Simulation summary

According to HSE06, V₄Ir in C2/m (remark: without LO-TO splitting) has a highest Γ-point phonon frequency of 333 cm-1.

At the HSE06 level, ordered Sn₀.₅Ge₁.₅C in P3m1 (at p = 5 GPa) (remark: without LO-TO splitting) shows a highest Γ-point phonon frequency of 706 cm-1.

According to r2SCAN+rVV10, FrAs₄O₆Cl in P6/mmm (remark: without LO-TO splitting) has a highest Γ-point phonon frequency of 809 cm-1.

At the HSE06 level, Au₂In₂Sb in P-3m1 (-3% uniaxial deformation along [11-20]) (remark: without LO-TO splitting) shows a highest Γ-point phonon frequency of 139 cm-1.

According to PET-OMat-S (machine-learned potential), CdHgZnTe₃ in Cm (remark: without LO-TO splitting) has a highest Γ-point phonon frequency of 162 cm-1.

At the r2SCAN level, Zr₂Si in I4/mcm (keeping the Zr₂Ge lattice) (remark: without LO-TO splitting) shows a highest Γ-point phonon frequency of 327 cm-1.

According to r2SCAN, InGa₃Sb₂As₂ in P3m1 (remark: without LO-TO splitting) has a highest Γ-point phonon frequency of 249 cm-1.

According to PBEsol, ordered Cd₀.₂₅Zn₀.₇₅O in R3m (-2.4% biaxial (11-20) strain at constant perpendicular cell length) (remark: without LO-TO splitting) has a highest Γ-point phonon frequency of 604 cm-1.

According to MACE-MPA-0 (machine-learned potential), ScSbRu₂O₆ in C2/m (remark: without LO-TO splitting) has a highest Γ-point phonon frequency of 829 cm-1.

According to PBEsol, Cs₄OCl₂ in I4/mmm (remark: without LO-TO splitting) has a highest Γ-point phonon frequency of 205 cm-1.

According to PET-MAD-S 1.6 (machine-learned potential), Ba₆SrCa₂Zn₃ in Cmm2 (under biaxial strain of +1.5% in the (001) plane) (remark: without LO-TO splitting) has a highest Γ-point phonon frequency of 134 cm-1.

At the PET-OMat-S+D3(BJ) (machine-learned potential) level, Tl2GaAl2N5 in I-4m2 (remark: without LO-TO splitting) shows a highest Γ-point phonon frequency of 696 cm-1.